Crystal	Space group	Theory	Result
AlBN2	Cm	r²SCAN+rVV10	unit cell volume 71.43 Å³; number of atoms in the cell 8
Al10MoW	P312, #149	DFT-PBE	unit cell volume 185.9 Å³; number of atoms in the cell 12
AuCu3-type Sn3Th	-	DFT (r2SCAN)	unit cell volume 106.8 Å³; number of formula units Z 1
GaIn3N4	P3m1, #156	PET-OMat-S (machine-learned potential)	unit cell volume 120.1 Å³; number of formula units Z 1